Computed values

[DFT-HSE06] ordered PuBr1.5Cl0.5 (C2/m, monoclinic): calculated energy gap = 1.1 eV
[r2SCAN+D3(BJ)-ATM] Rb3YCl6 (R-3, rhombohedral): softest optical mode frequency at q = 0 (negative if unstable) = 46.82 cm-1, relative permittivity εr (electronic contribution, averaged over directions) = 2.385, directionally averaged long-wavelength refractive index = 1.544, double refraction (ne − no) = 0.004
[r2SCAN+U] Mg3Fe2O7 (Cmc2_1, orthorhombic), at 600 kelvin: median phonon MFP for thermal transport = 7.7 nm, median group velocity of heat-carrying phonons = 3.8 km/s, median relaxation time of heat-carrying phonons = 1.6 ps
[DD-RSH-CAM] thortveitite-type zinc diphosphate, O_{i} (remark: further charges may be stable): transition level (0/2-) above Ev = 3.86 eV, transition level (0/2-) below Ec = 4.39 eV
[DFT-r2SCAN] CrNi6Rh (P-6m2, hexagonal): average net Bader charge per Cr atom = 0.81 e, average net Bader charge per Ni atom = -0.09 e, average net Bader charge per Rh atom = -0.28 e
[DFT-PBEsol] YLuAg2Te4 (P-3m1, trigonal), 1/1 superlattice: formation energy from the elements = -0.9 eV/atom
[Boltzmann equation in r2SCAN] Ge13Se3 (Cmcm, orthorhombic), temperature: 300: mean relative phonon linewidth at 300 K (r2SCAN) = 0.7 %, fractional contribution of intermode tunnelling to κph at T = 300 K from the phonon Boltzmann equation in r2SCAN = 4.08 %
[DFT-r2SCAN] NaScSi2O6 (C2/c, monoclinic): upper limit of the phonon spectrum = 1150 cm-1, highest longitudinal-optic mode frequency at the Brillouin zone centre = 1150 cm-1, centroid of the phonon DOS = 470 cm-1, Debye temperature ΘD based on the mean phonon frequency ⟨ω⟩ = 902 K, width of the largest phonon bandgap = 125 cm-1, ZPE = 87.4 meV atom⁻¹